Ca4GeTe2S3 (space group C2)
functional: HSE06
mean nearest-neighbor distance dNN(S): 2.669 Å
mean nearest-neighbor distance dNN(Te): 2.972 Å

barium disulfide (space group C2/c)
functional: PBEsol
mean nearest-neighbor distance dNN(S): 2.114 Å